First-principles data

With DFT (r2SCAN), we obtain for Ti₉Ni₂Ru₁₈B₈ (P4/mbm) an electrons per atom (filled shells, Ti 3d) of 2.7, a band centre from the Fermi level (filled shells, Ti 3d) of -2.24 eV, an electrons per atom (filled shells, Ni 3d) of 8.6, a band centre from the Fermi level (filled shells, Ni 3d) of -2.27 eV, an electrons per atom (filled shells, Ru 4d) of 7.3 and a band centre from the Fermi level (filled shells, Ru 4d) of -2.88 eV.